{"formula": "NaGe₂N₃", "sg": "Cmc2₁, no. 36", "xc": "r²SCAN", "phonon entropy at 50 K [J/(mol K)]": 3.6, "phonon entropy at 100 K [J/(mol K)]": 21.0, "phonon entropy at 200 K [J/(mol K)]": 63.6, "phonon entropy at 298 K [J/(mol K)]": 101.4, "phonon entropy at 600 K [J/(mol K)]": 187.2, "phonon entropy at 1000 K [J/(mol K)]": 258.6}
{"formula": "antiperovskite Ca3BiN", "sg": "Pm-3m", "xc": "r²SCAN", "phonon entropy at 50 K [J/(mol K)]": 17.5, "phonon entropy at 100 K [J/(mol K)]": 54.0, "phonon entropy at 200 K [J/(mol K)]": 115.5, "phonon entropy at 298 K [J/(mol K)]": 159.0, "phonon entropy at 600 K [J/(mol K)]": 242.0, "phonon entropy at 1000 K [J/(mol K)]": 304.5}
{"formula": "K₂PtC₂ (potassium platinum carbide)", "sg": "P3̄m1, no. 164", "xc": "r²SCAN", "phonon entropy at 50 K [J/(mol K)]": 29.0, "phonon entropy at 100 K [J/(mol K)]": 67.5, "phonon entropy at 200 K [J/(mol K)]": 123.5, "phonon entropy at 298 K [J/(mol K)]": 162.5, "phonon entropy at 600 K [J/(mol K)]": 239.0, "phonon entropy at 1000 K [J/(mol K)]": 299.0}
{"formula": "W₃MoTe₂Se₆", "sg": "P6̄m2, no. 187", "xc": "r2SCAN+rVV10", "phonon entropy at 50 K [J/(mol K)]": 36, "phonon entropy at 100 K [J/(mol K)]": 120, "phonon entropy at 200 K [J/(mol K)]": 272, "phonon entropy at 298 K [J/(mol K)]": 380, "phonon entropy at 600 K [J/(mol K)]": 582, "phonon entropy at 1000 K [J/(mol K)]": 733}
{"formula": "K₂C₂O₄·H₂O", "sg": "C2/c, no. 15", "xc": "r²SCAN", "phonon entropy at 50 K [J/(mol K)]": 25, "phonon entropy at 100 K [J/(mol K)]": 77, "phonon entropy at 200 K [J/(mol K)]": 161, "phonon entropy at 298 K [J/(mol K)]": 222, "phonon entropy at 600 K [J/(mol K)]": 355, "phonon entropy at 1000 K [J/(mol K)]": 472}
{"formula": "CaIr₂P₂ (calcium iridium phosphide)", "sg": "P3₂21, no. 154", "xc": "r²SCAN", "phonon entropy at 50 K [J/(mol K)]": 13.0, "phonon entropy at 100 K [J/(mol K)]": 44.5, "phonon entropy at 200 K [J/(mol K)]": 100.5, "phonon entropy at 298 K [J/(mol K)]": 141.5, "phonon entropy at 600 K [J/(mol K)]": 223.0, "phonon entropy at 1000 K [J/(mol K)]": 285.0}
{"formula": "Sr₂AgRuO₆ (strontium silver ruthenium oxide)", "sg": "R3, no. 146", "xc": "r²SCAN", "phonon entropy at 50 K [J/(mol K)]": 29, "phonon entropy at 100 K [J/(mol K)]": 84, "phonon entropy at 200 K [J/(mol K)]": 185, "phonon entropy at 298 K [J/(mol K)]": 263, "phonon entropy at 600 K [J/(mol K)]": 421, "phonon entropy at 1000 K [J/(mol K)]": 545}
{"formula": "BaAgPdF₆ (barium silver palladium fluoride)", "sg": "P1, no. 1", "xc": "r²SCAN", "phonon entropy at 50 K [J/(mol K)]": 41.4, "phonon entropy at 100 K [J/(mol K)]": 104.4, "phonon entropy at 200 K [J/(mol K)]": 209.7, "phonon entropy at 298 K [J/(mol K)]": 286.2, "phonon entropy at 600 K [J/(mol K)]": 432.9, "phonon entropy at 1000 K [J/(mol K)]": 545.4}
{"formula": "Ba₁₂FeSi₃S₂₀", "sg": "Pm, no. 6", "xc": "r2SCAN+rVV10", "phonon entropy at 50 K [J/(mol K)]": 169, "phonon entropy at 100 K [J/(mol K)]": 472, "phonon entropy at 200 K [J/(mol K)]": 936, "phonon entropy at 298 K [J/(mol K)]": 1249, "phonon entropy at 600 K [J/(mol K)]": 1847, "phonon entropy at 1000 K [J/(mol K)]": 2297}
{"formula": "SrNi₂Ge₂ (strontium nickel germanide)", "sg": "I4/mmm, no. 139", "xc": "r²SCAN", "phonon entropy at 50 K [J/(mol K)]": 25.0, "phonon entropy at 100 K [J/(mol K)]": 68.5, "phonon entropy at 200 K [J/(mol K)]": 137.5, "phonon entropy at 298 K [J/(mol K)]": 183.0, "phonon entropy at 600 K [J/(mol K)]": 268.0, "phonon entropy at 1000 K [J/(mol K)]": 331.0}
{"formula": "Na₄TlIn₃O₈ (sodium thallium indium oxide)", "sg": "R3̄m, no. 166", "xc": "r²SCAN", "phonon entropy at 50 K [J/(mol K)]": 22, "phonon entropy at 100 K [J/(mol K)]": 90, "phonon entropy at 200 K [J/(mol K)]": 240, "phonon entropy at 298 K [J/(mol K)]": 365, "phonon entropy at 600 K [J/(mol K)]": 618, "phonon entropy at 1000 K [J/(mol K)]": 816}
{"formula": "Ca(H₂PO₄)₂·H₂O", "sg": "P1̄, no. 2", "xc": "r2SCAN+rVV10", "phonon entropy at 50 K [J/(mol K)]": 20, "phonon entropy at 100 K [J/(mol K)]": 67, "phonon entropy at 200 K [J/(mol K)]": 160, "phonon entropy at 298 K [J/(mol K)]": 241, "phonon entropy at 600 K [J/(mol K)]": 437, "phonon entropy at 1000 K [J/(mol K)]": 619, "expt.": "standard entropy = 62.1 cal/(mol K) for Ca(H2PO4)2(H2O) (298.16 K, low-temperature calorimetry)"}